[DFT-r2SCAN] CaPdIn₂ [Cmcm, no. 63]: mean on site force constant (Ca) = 56 N/m, mean on site force constant (Pd) = 89 N/m, mean on site force constant (In) = 84 N/m
[r²SCAN+U] thallium(I) hexanitrocobaltate(III) (Tl₃Co(NO₂)₆) [Fm3̄, no. 202]: mean on site force constant (Tl) = 24 N/m, mean on site force constant (Co) = 489 N/m, mean on site force constant (N) = 754 N/m, mean on site force constant (O) = 367 N/m